We ran r²SCAN on La2CoNiC in No. 123 and found that its average Bader volume of La is 22.3 Å3, its average Bader volume of Co is 17.2 Å3, its average Bader volume of Ni is 25.2 Å3 and its average Bader volume of C is 12.9 Å3. When CsRbPuO3 in No. 15 is calculated with r2SCAN+U, the average Bader volume of Cs is 36.5 Å3, the average Bader volume of Rb is 30.5 Å3, the average Bader volume of Pu is 20.0 Å3 and the average Bader volume of O is 19.6 Å3. When Sr(SCN)2 (strontium thiocyanate) in No. 15 is calculated with r²SCAN, the average Bader volume of Sr is 18.4 Å3, the average Bader volume of C is 10.3 Å3, the average Bader volume of N is 19.0 Å3 and the average Bader volume of S is 28.8 Å3. When Na2PdTeO6 in P-31c is calculated with r²SCAN, the average Bader volume of Na is 8.2 Å3, the average Bader volume of Pd is 10.8 Å3, the average Bader volume of Te is 8.9 Å3 and the average Bader volume of O is 14.6 Å3. We ran r2SCAN+rVV10 on CsAc2AgS4 in No. 63 and found that its average Bader volume of Cs is 37.0 Å3, its average Bader volume of Ag is 21.2 Å3, its average Bader volume of Ac is 25.1 Å3 and its average Bader volume of S is 33.3 Å3. When Q-phase sodium niobium oxide is calculated with r²SCAN, the average Bader volume of Na is 8.1 Å3, the average Bader volume of Nb is 9.0 Å3 and the average Bader volume of O is 14.1 Å3. When Sc2RhGa3 in No. 194 is calculated with r²SCAN, the average Bader volume of Sc is 12.0 Å3, the average Bader volume of Rh is 22.3 Å3 and the average Bader volume of Ga is 17.8 Å3. When Sr2MgAu in Amm2 is calculated with r²SCAN, the average Bader volume of Sr is 25.2 Å3, the average Bader volume of Mg is 32.0 Å3 and the average Bader volume of Au is 52.5 Å3. We ran r²SCAN on MnFe3S4 in No. 215 and found that its average Bader volume of Mn is 11.0 Å3, its average Bader volume of Fe is 12.9 Å3 and its average Bader volume of S is 27.3 Å3. When Zr4NSe5 in C2/m is calculated with r²SCAN, the average Bader volume of Zr is 13.5 Å3, the average Bader volume of N is 14.6 Å3 and the average Bader volume of Se is 28.6 Å3. We ran r²SCAN on SrZnSnF6 in No. 149 and found that its average Bader volume of Sr is 17.2 Å3, its average Bader volume of Zn is 8.8 Å3, its average Bader volume of Sn is 20.9 Å3 and its average Bader volume of F is 16.2 Å3. We ran r²SCAN on LaRhPtSn2 in No. 129 and found that its average Bader volume of La is 22.6 Å3, its average Bader volume of Rh is 21.8 Å3, its average Bader volume of Pt is 26.4 Å3 and its average Bader volume of Sn is 20.1 Å3. We ran r²SCAN on LaRu2Ga3 in No. 191 and found that its average Bader volume of La is 22.2 Å3, its average Bader volume of Ru is 19.1 Å3 and its average Bader volume of Ga is 15.6 Å3. When Mn2NbV3(PO4)6 in No. 1 is calculated with r2SCAN+U, the average Bader volume of Mn is 11.8 Å3, the average Bader volume of Nb is 8.9 Å3, the average Bader volume of V is 7.9 Å3, the average Bader volume of P is 2.8 Å3 and the average Bader volume of O is 15.5 Å3. We ran r2SCAN+U on Cr2O(PO4) in No. 15 and found that its average Bader volume of Cr is 9.3 Å3, its average Bader volume of P is 2.8 Å3 and its average Bader volume of O is 13.6 Å3. We ran r²SCAN on RaSr3Sn2 in No. 26 and found that its average Bader volume of Ra is 38.7 Å3, its average Bader volume of Sr is 24.8 Å3 and its average Bader volume of Sn is 66.6 Å3.